[DFT (r2SCAN)] ScMgHf2N (space group P4/mmm): N(E_F) including spin-orbit coupling = 0.46 per eV per atom, SOC-corrected cohesive energy = 5.28 eV per atom
[SevenNet-0+D3(BJ) (machine-learned potential)] ZnHfSiO₅ (space group No. 15) (remark: without LO-TO splitting): highest phonon wavenumber at q = 0 (without LO–TO splitting) = 974 cm⁻¹
[r2SCAN+rVV10] amorphous Si₁₅.₅B₁₀.₁P₈.₁O₆₆.₃ (remark: a learned potential made the glass): Cahill minimum lattice thermal conductivity at room temperature = 0.95 W/(m K), high-temperature k_min from the Cahill model = 1.1 W/(m K), compressional wave velocity = 5.12 km s⁻¹, shear wave velocity = 2.94 km s⁻¹
[hybrid DFT (HSE06)] YAu₂Si₂ (space group No. 139) (remark: doubtful: it includes the strain energy of another functional's geometry): formation energy from the elements = -0.61 eV per atom